DFT results

Mg1.25Ni0.75GeO4 [Fd-3m, no. 227], configurationally random alloy by hybrid DFT (HSE06) => calculated band gap 4.21 eV
Ca-Zr-Bi compound CaZrBi2 [R-3m, no. 166], -2.4% uniaxial strain parallel to [1-100] by DFT (PBEsol) => calculated band gap 0.00 eV
La2SiO5 [P2_1/c, no. 14] by an optimally tuned hybrid with spin-orbit coupling => calculated band gap 7.05 eV; vs expt.: optical gap = 4.94 eV (undoped, indirect Tauc plot, diffuse reflectance)
Y6Ge2Se3S [C2/m, no. 12] by hybrid DFT (HSE06) => calculated band gap 0.00 eV
NiTeSe [P3m1, no. 156] by HISS => calculated band gap 0.00 eV
NiCoMnTe3 (nickel cobalt manganese telluride) [P2_1/m, no. 11] by r²SCAN+rVV10 => calculated band gap 0.00 eV
Tl3Mg2CdF9 (thallium magnesium cadmium fluoride) [P-3m1, no. 164] by hybrid DFT (HSE06) => calculated band gap 5.05 eV
CeVCl6 (cerium vanadium chloride) [C2/m, no. 12] by r²SCAN+U+rVV10 => calculated band gap 0.00 eV
Na2Li2ZrO4 (sodium lithium zirconium oxide) [C2/m, no. 12] by DFT-LDA => calculated band gap 3.55 eV
Ca2LaSbO6 [P2_1/c, no. 14] by hybrid DFT (HSE06) => calculated band gap 5.35 eV
Ca3Ni2Cu2Sb4 (calcium nickel copper antimonide) [P-3m1, no. 164] by hybrid DFT (HSE06) => calculated band gap 0.00 eV
Pb3SnO8 (lead tin oxide) [Immm, no. 71] by DFT (r2SCAN) => calculated band gap 0.00 eV
Ba3Ir2O9 (barium iridium oxide) [R-3c, no. 167] by DFT (r2SCAN) => calculated band gap 1.14 eV
Ta2WS5Se [Cm, no. 8], two-dimensional (2D) nanosheet, 1 layer thick by r²SCAN+rVV10 => calculated band gap 0.00 eV
Sr3PbPoTe3 [Pm-3m, no. 221] by HSE06 with spin-orbit coupling => calculated band gap 0.27 eV
Ba2Mg(BO3)2 [R-3m, no. 166] by DFT (r2SCAN) => calculated band gap 5.60 eV
RbLiNpS3 (rubidium lithium neptunium sulfide) [Cmcm, no. 63] by hybrid DFT (HSE06) => calculated band gap 2.71 eV
CdSe (cadmium selenide) [Fm-3m, no. 225], biaxially strained by +2.4% in the (110) plane by MS2 => calculated band gap 0.00 eV; vs expt.: unstrained CdSe (P63mc): band gap = 1.7 eV (bulk)
TiRh4ZnCdAl [P4mm], +1% uniaxial strain along [001] by DFT (PBEsol) => calculated band gap 0.00 eV
Ru-Sn-Pb compound RuSn3Pb5 [Amm2, no. 38] by HISS => calculated band gap 0.00 eV
SrSnS2 (strontium tin sulfide) [Cm, no. 8] by TASK => calculated band gap 1.23 eV
ScAlN2 [P-4m2], -1% biaxial strain in the (001) plane by GW (G₀W₀@HSE06) => calculated band gap 3.74 eV
Co-Fe-Al compound Co2FeAl [Fm-3m, no. 225], -2.4% uniaxial strain parallel to [001] by MVS => calculated band gap 0.00 eV
V-Pd-Au compound VPd5Au6 [Cmmm, no. 65] by DFT (r2SCAN) => calculated band gap 0.00 eV